Simulation summary

Hf(10-10) (P6₃/mmc) grown on HfN(100) (Fm-3m); r2SCAN+rVV10; ideal work of separation 3.34 J/m²; d_min (film–substrate) 2.35 Å; contact potential difference Φ(Hf) − Φ(HfN) 1.61 eV
YGe(001) (Cmcm) grown on Ge₂Sb₂Te₅(0001) (P-3m1); r2SCAN+rVV10 (remark: this method failed a lab check: work of separation); ideal work of separation 0.854 J/m²
P63/mmc Mg(10-10) on P63mc GaN(10-10); r2SCAN+rVV10 (remark: this method failed a lab check: work of separation); ideal work of separation 2.20 J/m²
FeSe₂(010) (Pnnm) grown on MoTe₂(0001) (P6₃/mmc); r2SCAN+rVV10; ideal work of separation 0.31 J/m²; d_min (film–substrate) 3.48 Å; interfacial dipole 0.23 eV